Within DD-RSH-CAM, an O vacancy in Ge1 O6 S2 in P21/c (site 4e at 0.28 0.17 0.97) is found to have an ε(-/2-) − Ev of 5.60 eV and an Ec − ε(-/2-) of 1.67 eV.

Within r2SCAN meta-GGA, C36 NbZn2 is found to have a bulk modulus of 156 GPa.

Co8Ge in I4/mmm was studied in DFT (PBEsol), where its elastic shear modulus equals 103 GPa and its Young's modulus (Y) equals 269 GPa.

NbW2MoSe8 in P3m1 was studied in r2SCAN meta-GGA (remark: doubtful: it includes the strain energy of another functional's geometry), where its formation enthalpy equals -0.72 eV atom⁻¹.

Within r2SCAN meta-GGA, BaSrPt2Sn4 in Amm2 is found to have an Im ε_inter at ħω = 3 eV of 13 and an Im ε_inter at ħω = 5 eV of 6.5.

Mg13Fe in C2/m was studied in r2SCAN meta-GGA, where its partial DOS of Fe 3d states at EF per eV and Fe atom equals 1.28.

Holes in CaF2 in Fm-3m was studied in HSE06 + SOC, where its Seebeck coefficient (1e+18 cm⁻³ doping, 300 K) equals 750 uV/K, its Seebeck coefficient (1e+19 cm⁻³ doping, 300 K) equals 552 uV/K, its Seebeck coefficient (1e+20 cm⁻³ doping, 300 K) equals 355 uV/K and its Seebeck coefficient (1e+21 cm⁻³ doping, 300 K) equals 171 uV/K.

Within r2SCAN meta-GGA, CoB metallic glass (atomic ratio Co:B = 67:33) (remark: a learned potential made the glass) is found to have a harmonic specific heat at 100 K of 0.217 J g⁻¹ K⁻¹, a harmonic specific heat at 150 K of 0.322 J g⁻¹ K⁻¹, a harmonic specific heat at 200 K of 0.392 J g⁻¹ K⁻¹, a harmonic specific heat at 250 K of 0.439 J g⁻¹ K⁻¹, a harmonic specific heat at 300 K of 0.472 J g⁻¹ K⁻¹ and a harmonic specific heat at 400 K of 0.512 J g⁻¹ K⁻¹.

silver cadmium indium sulfide (AgCd2InS4) in Cm was studied in r2SCAN+rVV10, where its calculated density equals 4.85 g/cc, its energy relative to competing phases equals 27 meV atom⁻¹ and its E_coh equals 3.24 eV atom⁻¹.

Within r2SCAN+rVV10, the (230) face of Cd4 S3 Te1 in Pmn21 (remark: perhaps lowered by a distortion) is found to have a surface energy γ of 0.46 J/m2.

trigonal BaMg2P2(0001) with a trigonal CaI2(0001) overlayer, lattice match 2 was studied in r2SCAN+rVV10, where its work of separation equals 0.215 J/m2, its closest atomic contact across the interface equals 3.31 Å and its interface dipole potential equals -0.326 eV.

Within r2SCAN meta-GGA, AgAu6Ga intermetallic in P4/mmm is found to have an Ag 4d orbital occupancy per atom of 9.9, a normalized first moment of the occupied Ag 4d projected density of states about EF of -4.60 eV, an Au 5d orbital occupancy per atom of 9.7, a normalized first moment of the occupied Au 5d projected density of states about EF of -4.60 eV, a Ga 4s orbital occupancy per atom of 1.5 and a normalized first moment of the occupied Ga 4s projected density of states about EF of -6.52 eV.

C21H14F2O2 in P-1 was studied in r2SCAN+rVV10, where its distance to the convex hull equals 255 meV atom⁻¹, its E_coh equals 5.34 eV atom⁻¹ and its calculated density equals 1.47 g/cc.

Within r2SCAN meta-GGA, calcium magnesium molybdenum oxide (Ca2MgMoO6) in C2/m is found to have a volume of 11.6 Å³/atom.

Within r2SCAN meta-GGA, B2 Ge1 O6 Pb1 in R-3 is found to have a Ge 4p orbital occupancy per atom of 1.0, a DOS-weighted average of E − E_VBM over occupied Ge 4p states of -6.01 eV, a B 2p orbital occupancy per atom of 1.0, a DOS-weighted average of E − E_VBM over occupied B 2p states of -4.98 eV, an O 2p orbital occupancy per atom of 5.0 and a DOS-weighted average of E − E_VBM over occupied O 2p states of -3.25 eV.

Within r2SCAN meta-GGA, potassium zinc tin germanide (K4Zn2SnGe) in Amm2 is found to have a first-neighbor distance r(Zn–Ge) of 2.39 Å, a first-neighbor distance r(Zn–Sn) of 2.59 Å, a distance between nearest potassium atoms of 3.50 Å and a first-neighbor distance r(K–Ge) of 3.60 Å.

C10H12O3 in P21 was studied in r2SCAN+rVV10, where its hydrostatic pressure coefficient of the energy gap equals -129 meV/GPa, its calculated band-gap deformation potential dE_g/d ln V equals 1.77 eV, its calculated direct-gap volume deformation potential aV equals -0.02 eV and its bulk modulus B equals 13.7 GPa.

Within r2SCAN + SOC, C12H17NOZn in P-1 is found to have a spin-splitting energy ΔE (VB) of 0.00 meV, a valence-band linear Rashba/Dresselhaus spin-splitting coefficient of 0.00 eV Å, a spin-orbit-induced spin splitting in the conduction band of 0.00 meV and a spin-splitting coefficient αCB of 0.00 eV Å.

Li4MgPt2In intermetallic in P-4m2 was studied in r2SCAN meta-GGA, where its Im ε_inter at ħω = 3 eV equals 6.4 and its Im ε_inter at ħω = 5 eV equals 4.9.

Within r2SCAN meta-GGA, strontium iridium arsenide (SrIr2As2) in I4/mmm is found to have a D(EF) with spin-orbit interaction of 0.35 per eV per atom.

Within r2SCAN meta-GGA, KCdAu3(CN)6 in P312 is found to have an electric field gradient asymmetry η at the carbon nucleus of 0.04, an electric field gradient Vzz at N of -6.39 ×10²¹ V/m², an electric field gradient asymmetry η at the nitrogen nucleus of 0.04, a magnitude of e²qQ/h at the N site of 3.16 MHz and a highest-frequency N NQR line of 2.40 MHz.

BeZnSn2As4 in I-42m (at 600 K) was studied in r2SCAN meta-GGA, where its lattice thermal conductivity κL of an individual 100 nm crystallite along the a axis equals 5.1 W/m-K, its intragrain lattice thermal conductivity along b for a grain size of 100 nm equals 5.1 W/m-K and its lattice thermal conductivity along the c axis within a single 100 nm grain equals 3.4 W/m-K.

Within r2SCAN meta-GGA, TaNb4Al intermetallic in C2/m is found to have a Ta 5d orbital occupancy per atom of 3.9, a normalized first moment of the occupied Ta 5d projected density of states about EF of -1.84 eV, a Nb 4d orbital occupancy per atom of 4.3, a normalized first moment of the occupied Nb 4d projected density of states about EF of -1.90 eV, an Al 3p orbital occupancy per atom of 2.3 and a normalized first moment of the occupied Al 3p projected density of states about EF of -2.65 eV.

Rb3KNp2Te6 in C2/m was studied in r2SCAN+rVV10, where its effective electron mass at 7° to the a* axis equals 40 m₀.